First-principles data

| formula | symmetry | functional | result |
|---|---|---|---|
| Al8C3N4 | No. 166 | DFT (r2SCAN) | mean α_L (1300 K) 7.1 ×10⁻⁶ K⁻¹ |
| BeSiAsP | No. 9 | DFT (r2SCAN) | mean α_L (1000 K) 7.0 ×10⁻⁶ K⁻¹; mean α_L (1300 K) 7.1 ×10⁻⁶ K⁻¹ |